Simulation summary

[PET-OMat-S (machine-learned potential)] BaCuAl₃ (I4mm): unit cell volume (Z = 2) = 222.0 Å³, volume per atom = 22.20 Å³
[DFT (r2SCAN)] SrCrCoPdP₃ (Pc): unit cell volume (70 atoms) = 1182 Å³